Q: What does r²SCAN+rVV10 give for KCs2HTe in P4/mmm?
A: The E_form is -0.9 eV per atom.

Q: What does DFT-r2SCAN give for La2W2Si2C in C2/m?
A: The normalized first moment of the occupied Si 3p projected density of states about EF is -3.00 eV, the carbon 2p occupation number per atom is 3.2 and the normalized first moment of the occupied C 2p projected density of states about EF is -3.24 eV.

Q: What does r²SCAN+rVV10 shifted to the HSE06 gap give for PuAg2Cs2Se4 in C2/m?
A: The calculated blueshift of the absorption onset from the bandgap is 0.42 eV, the direct optical absorption onset E_onset at 10 μm⁻¹ is 1.23 eV, the direct contribution to the absorption coefficient at 589 nm is 5.4 per μm and the η_max of an ideal 0.5 μm thick solar cell (direct transitions only) is 17.9 %.

Q: What does r²SCANh give for Ga7Ag16TlB8O32 in I-4?
A: The signed distance to the hull of all other phases (positive above) is 114 meV per atom.

Task: estimate the DFT-r2SCAN result for potassium beryllium phosphate in Pna21.
Answer: distance between the nearest phosphorus and oxygen atoms 1.52 angstrom, distance between the nearest beryllium and oxygen atoms 1.61 angstrom and distance between the nearest potassium and oxygen atoms 2.73 angstrom

Q: What does r²SCAN shifted to the HSE06 gap give for PaPbRbO5 in C2/c?
A: The direct optical absorption onset E_onset at 1 μm⁻¹ is 3.05 eV, the calculated blueshift of the absorption onset from the bandgap is 0.12 eV, the direct optical absorption onset E_onset at 10 μm⁻¹ is 3.75 eV, the direct contribution to the absorption coefficient at 589 nm is 0.00 per μm and the η_max of an ideal 0.5 μm thick solar cell (direct transitions only) is 3.9 %.

Q: What does r²SCAN+U give for MgFeRhO4 in P4122?
A: The vibrational Helmholtz energy A_vib at 50 K is 71 meV per atom, the vibrational Helmholtz energy A_vib at 100 K is 71 meV per atom, the vibrational Helmholtz energy A_vib at 200 K is 64 meV per atom, the vibrational Helmholtz energy A_vib at 298 K is 51 meV per atom, the vibrational Helmholtz energy A_vib at 600 K is -25 meV per atom and the vibrational Helmholtz energy A_vib at 1000 K is -180 meV per atom.

Task: estimate the r²SCAN with spin–orbit coupling result for hole transport in BaGeB2Se6 in P1.
Answer: absolute Seebeck coefficient S(T = 300 K) at doping level N = 1e+18 cm⁻³ 577 μV/K, absolute Seebeck coefficient S(T = 300 K) at doping level N = 1e+19 cm⁻³ 384 μV/K, absolute Seebeck coefficient S(T = 300 K) at doping level N = 1e+20 cm⁻³ 216 μV/K and absolute Seebeck coefficient S(T = 300 K) at doping level N = 1e+21 cm⁻³ 91 μV/K

Q: What does DFT-r2SCAN give for RuCoV6 in Pm-3?
A: The average volume per atom is 13 A^3/atom.

Task: estimate the PBE0 result for Mg on Sc's site in cubic Sc2O3 in Ia-3.
Answer: acceptor ionization energy (0/−) 1.08 eV

Task: estimate the r²SCAN+rVV10 result for NaBr (100) [Fm-3m] with a Si3Ge (210) [P-4m2] [diamond structure (310)] overlayer.
Answer: work of interfacial separation 0.287 J/m², shortest nearest-neighbour distance across the interface 2.52 angstrom and dipole potential step across the interface 0.947 eV

Q: What does DFT-r2SCAN give for InNb3P6O24 in R3?
A: The average volume per atom is 14 A^3/atom.

Q: What does DFT-HSE06 give for Zn2OS in I-42d?
A: The calculated minimum direct band gap is 2.56 eV.

Q: What does r²SCAN with spin–orbit coupling give for electron carriers in ZrBi2CaO6 in R3?
A: The absolute Seebeck coefficient S(T = 600 K) at doping level N = 1e+18 cm⁻³ is -667 μV/K, the absolute Seebeck coefficient S(T = 600 K) at doping level N = 1e+19 cm⁻³ is -469 μV/K, the absolute Seebeck coefficient S(T = 600 K) at doping level N = 1e+20 cm⁻³ is -274 μV/K and the absolute Seebeck coefficient S(T = 600 K) at doping level N = 1e+21 cm⁻³ is -99 μV/K.

Q: What does DFT-r2SCAN give for BiBaF5 in C2/c?
A: The calculated band gap Eg is 5.0 eV.

Q: What does DFT-r2SCAN give for Zn4Ni4Sr3 in I-43m?
A: The rigidity modulus is 30 GPa and the Young's modulus E is 80 GPa.

Q: What does MACE-MPA-0 (machine-learned potential) give for Pb3ZrLa4O4 in I4mm?
A: The lowest ω_opt(Γ) (< 0 if imaginary) is -46.96 cm⁻¹.

Q: What does DFT-r2SCAN give for Sn2GaMgSr in I-4m2?
A: The gallium 4s occupation number per atom is 1.3, the normalized first moment of the occupied Ga 4s projected density of states about EF is -6.36 eV, the gallium 4p occupation number per atom is 2.4, the normalized first moment of the occupied Ga 4p projected density of states about EF is -3.42 eV, the tin 5s occupation number per atom is 1.6 and the normalized first moment of the occupied Sn 5s projected density of states about EF is -7.31 eV.

Q: What does DFT-r2SCAN give for CuAl8 in I4/mmm?
A: The incompressibility is 100 GPa.

Task: estimate the DFT-r2SCAN result for crystalline IrRe on top of a-HfO2 (remark: a learned potential made the glass; this method failed its lab check).
Answer: Φm,eff 4.486 eV

Task: estimate the DFT-r2SCAN result for CuCo2Y2 in C2/c.
Answer: net magnetization 0.0 μ_B/atom

Q: What does DFT-r2SCAN give for Pd12Ti3Sc in P4/mmm?
A: The real part of the relative permittivity at 633 nm is 0.66 and the imaginary relative permittivity (2nk) at 633 nm is 51.

Q: What does r²SCAN with HSE06 band edges give for Se on Zn's site in CdZn4Se5 in I-4m2 (site 4e at 0 0 0.2) (remark: further charges may be stable)?
A: The (2+/+) level relative to the valence band maximum is 0.20 eV, the (2+/+) level's depth below the conduction band minimum is 1.91 eV, the (+/0) level relative to the valence band maximum is 0.61 eV, the donor ionization energy (+/0) is 1.50 eV, the (0/2−) level relative to the valence band maximum is 1.82 eV and the (0/2−) level's depth below the conduction band minimum is 0.30 eV.

Q: What does r²SCAN+U give for MgMo2O10P2 in P-1?
A: The effective mass of holes in the [011] direction is 0.46 m0 and the hole mass mh at 22 degrees from [1−11] is 37 m0.